First-principles data

## Sr₂Pd₄AuAs₃ [P-4m2]
DFT (r2SCAN) results
resistivity times mean free path along worst axis: 31.2 ×10⁻¹⁶ Ω m²

## La₂SbTe [R-3m]
r2SCAN+rVV10 results
resistivity times mean free path along worst axis: 23.5 ×10⁻¹⁶ Ω m²